First-principles data

Q: What does WC give for tetragonal Li2InAlSe4 (I-4, No. 82)?
A: The cell volume (16 atoms) is 394.9 Å³ and the volume per atom is 24.68 Å³.

Task: estimate the HSE06 result for hexagonal ScNi3B2 (P6/mmm, No. 191).
Answer: cell volume 61.74 Å³ and number of formula units Z 1

Q: What does AM05 give for hexagonal MnMoN2 (P63/mmc, No. 194) (remark: not the ground state)?
A: The cell volume (Z = 2) is 72.82 Å³ and the volume per atom is 9.102 Å³.

Task: estimate the optB86b-vdW result for BaPbAu4S4 (C2).
Answer: cell volume (20 atoms) 510.4 Å³ and volume per atom 25.52 Å³

Task: estimate the PET-OMat-S (machine-learned potential) result for trigonal TiVN (P3m1, No. 156).
Answer: cell volume (Z = 1) 34.54 Å³ and volume per atom 11.51 Å³

Q: What does r2SCAN+D3(BJ)+SOC give for orthorhombic O (Cmme, No. 67)?
A: The cell volume is 94.35 Å³, the number of atoms in the cell is 8 and the volume per atom is 11.79 Å³.

Task: estimate the r2SCAN+rVV10 result for tetragonal BiIn4Te3 (I4/mmm, No. 139).
Answer: cell volume (Z = 2) 474.7 Å³

Q: What does r2SCAN+SOC give for monoclinic AgInTe2O8 (C2/m, No. 12)?
A: The cell volume is 383.9 Å³ and the number of atoms in the cell is 24.

Task: estimate the HSE06 result for tolbachite (CuCl2) (C2/m).
Answer: cell volume 160.4 Å³ and number of formula units Z 2

Task: estimate the r2SCAN result for tetragonal KIrH4 (P4/mmm, No. 123).
Answer: cell volume 64.44 Å³, number of atoms in the cell 6 and volume per atom 10.74 Å³

Task: estimate the r2SCAN result for tetragonal LaAu3Al4 (P4/mmm, No. 123).
Answer: cell volume (8 atoms) 159.5 Å³ and volume per atom 19.94 Å³

Task: estimate the r2SCAN result for hexagonal YPdGa (P-62m, No. 189).
Answer: cell volume 176.2 Å³ and number of atoms in the cell 9

Q: What does PET-MAD-S 1.6+D3(BJ) (machine-learned potential) give for monoclinic C6H10F6N2Si (P2/c, No. 13)?
A: The cell volume (Z = 2) is 455.5 Å³.

Q: What does HSE06+D3 give for fcc Ar?
A: The cell volume is 170.6 Å³, the number of atoms in the cell is 4 and the volume per atom is 42.65 Å³.

Q: What does r2SCAN+rVV10 give for tetragonal Ca3Cu2O4Br2 (I4/mmm, No. 139)?
A: The cell volume is 345.0 Å³ and the number of atoms in the cell is 22.

Task: estimate the r2SCAN result for orthorhombic Ga5Ge (Cmmm, No. 65).
Answer: cell volume 217.8 Å³, number of atoms in the cell 12 and volume per atom 18.15 Å³

Q: What does PET-MAD-S 1.6 (machine-learned potential) give for hexagonal Ni4GeSi (P-6m2, No. 187)?
A: The cell volume is 66.43 Å³ and the number of formula units Z is 1.

Q: What does PBE give for zircon LuVO4?
A: The cell volume is 316.1 Å³, the number of atoms in the cell is 24 and the volume per atom is 13.17 Å³.

Q: What does SevenNet-0 (machine-learned potential) give for rhombohedral BaTiO2 (R3m, No. 160)?
A: The cell volume (hexagonal axes, Z = 3) is 222.4 Å³.

Q: What does optB86b-vdW give for tetragonal ScZrZn2 (P4/mmm, No. 123)?
A: The cell volume is 72.77 Å³ and the number of formula units Z is 1.

Q: What does r2SCAN give for La3Au4Sn4 (Immm)?
A: The cell volume (22 atoms) is 551.1 Å³ and the volume per atom is 25.05 Å³.

Task: estimate the PBEsol result for tetragonal LuBiAl2O6 (P4/mmm, No. 123).
Answer: cell volume 101.7 Å³, number of formula units Z 1 and volume per atom 10.17 Å³

Task: estimate the HSE06 result for tetragonal VN (I41md, No. 109).
Answer: cell volume (8 atoms) 66.40 Å³

Task: estimate the r2SCAN+D3(BJ) result for tetragonal BaNb5O8 (P4/m, No. 83).
Answer: cell volume (Z = 1) 178.8 Å³